{"compound": "Nb3TeBr4Cl3", "space_group": "P3m1", "method": "r2SCAN+rVV10", "electrons per atom (filled shells, Br 4p)": 5.3, "band centre from the valence band top (filled shells, Br 4p) [eV]": -3.29, "electrons per atom (filled shells, Cl 3p)": 5.2, "band centre from the valence band top (filled shells, Cl 3p) [eV]": -4.76}
{"compound": "AlCuO6Sn2", "space_group": "R3", "system": "under an applied pressure of 8 GPa", "method": "DFT (PBEsol)", "density of states within about 0.2 eV of the Fermi level [states/eV per atom]": 0.658}
{"compound": "Ag2GeHgSTe3", "space_group": "Cm", "method": "r2SCAN+rVV10", "formation energy [eV per atom]": -0.1}
{"compound": "Ba3InO9Ti2", "space_group": "P-3m1", "method": "DFT (r2SCAN)", "field gradient Vzz (In) [×10²¹ V/m²]": -1.12, "field gradient's asymmetry (In)": 0.00, "quadrupole coupling size (In) [MHz]": 21.0, "highest NQR line (In) [MHz]": 3.50, "field gradient Vzz (Ti) [×10²¹ V/m²]": 0.49, "field gradient's asymmetry (Ti)": 0.00}